Calculated properties

Na2Se2Zn (Ibam, #72) by AMSET without the carriers' screening of phonons (r2SCAN's bands fitted to HSE06's, with spin-orbit coupling) -> μ_p at 600 K from AMSET 2 cm²/Vs, p-type PF_max (AMSET, 600 K) 3.1 μW/(cm K²), AMSET-predicted Seebeck coefficient α at n_h = 10¹⁹ cm⁻³ and T = 600 K 464 μV/K, ZT_max (p-type, T = 600 K, κ_ph assumed) 0.17, AMSET-calculated p-type mobility at 600 K along the axis with the second-highest mobility 2 cm²/Vs, Fröhlich scattering rate for holes in the pristine material at 600 K 524.1 per ps
N2SeZr2 (P63/mmc, #194) by AMSET without the carriers' screening of phonons (r2SCAN's bands fitted to HSE06's, with spin-orbit coupling) -> μ_p at 600 K from AMSET 29 cm²/Vs, p-type PF_max (AMSET, 600 K) 8.7 μW/(cm K²), AMSET-predicted Seebeck coefficient α at n_h = 10¹⁹ cm⁻³ and T = 600 K 336 μV/K, ZT_max (p-type, T = 600 K, κ_ph assumed) 0.40, AMSET-calculated p-type mobility at 600 K along the axis with the second-highest mobility 31 cm²/Vs, Fröhlich scattering rate for holes in the pristine material at 600 K 97.3 per ps
AgIn5S8 (F-43m, #216), temperature: 600, bands: hse06, carriers: holes, doping: 19 by AMSET without the carriers' screening of phonons (r2SCAN's bands fitted to HSE06's, with spin-orbit coupling) -> μ_p at 600 K from AMSET 2 cm²/Vs, AMSET-calculated p-type mobility at 600 K along the axis with the second-highest mobility 2 cm²/Vs, ratio of POP to total scattering rate for holes in the pristine crystal at T = 600 K 87 %, Fröhlich scattering rate for holes in the pristine material at 600 K 325.4 per ps, AMSET-calculated mobility at 600 K for a hole concentration of 10¹⁹ cm⁻³ 2 cm²/Vs, p-type conductivity at p = 10¹⁹ cm⁻³ and 600 K (AMSET) 3 S/cm
Cd4BeSe5 (I-4) by AMSET without the carriers' screening of phonons (r2SCAN's bands fitted to HSE06's, with spin-orbit coupling) -> μ_p at 600 K from AMSET 11 cm²/Vs, p-type PF_max (AMSET, 600 K) 8.7 μW/(cm K²), AMSET-predicted Seebeck coefficient α at n_h = 10¹⁹ cm⁻³ and T = 600 K 417 μV/K, ZT_max (p-type, T = 600 K, κ_ph assumed) 0.39, AMSET-calculated p-type mobility at 600 K along the axis with the second-highest mobility 11 cm²/Vs, Fröhlich scattering rate for holes in the pristine material at 600 K 182.4 per ps
Ge2MgO3 (Pnma, #62) by AMSET without the carriers' screening of phonons (r2SCAN's bands fitted to HSE06's, with spin-orbit coupling) -> μ_p at 600 K from AMSET 3 cm²/Vs, AMSET-predicted Seebeck coefficient α at n_h = 10¹⁹ cm⁻³ and T = 600 K 409 μV/K, AMSET-calculated p-type mobility at 600 K along the axis with the second-highest mobility 2 cm²/Vs, Fröhlich scattering rate for holes in the pristine material at 600 K 533.5 per ps
CuSbTe2 (Pnma), temperature: 600, bands: hse06, carriers: holes, doping: 19 by AMSET without the carriers' screening of phonons (r2SCAN's bands fitted to HSE06's, with spin-orbit coupling) -> μ_p at 600 K from AMSET 15 cm²/Vs, AMSET-calculated p-type mobility at 600 K along the axis with the second-highest mobility 16 cm²/Vs, ratio of POP to total scattering rate for holes in the pristine crystal at T = 600 K 91 %, Fröhlich scattering rate for holes in the pristine material at 600 K 100.2 per ps, AMSET-calculated mobility at 600 K for a hole concentration of 10¹⁹ cm⁻³ 15 cm²/Vs, p-type conductivity at p = 10¹⁹ cm⁻³ and 600 K (AMSET) 23 S/cm
chalcopyrite AgAlS2 (I-42d), temperature: 600, bands: hse06, carriers: holes, doping: 19 by AMSET without the carriers' screening of phonons (r2SCAN's bands fitted to HSE06's, with spin-orbit coupling) -> μ_p at 600 K from AMSET 2 cm²/Vs, AMSET-calculated p-type mobility at 600 K along the axis with the second-highest mobility 2 cm²/Vs, ratio of POP to total scattering rate for holes in the pristine crystal at T = 600 K 88 %, Fröhlich scattering rate for holes in the pristine material at 600 K 301.2 per ps, AMSET-calculated mobility at 600 K for a hole concentration of 10¹⁹ cm⁻³ 2 cm²/Vs, p-type conductivity at p = 10¹⁹ cm⁻³ and 600 K (AMSET) 3 S/cm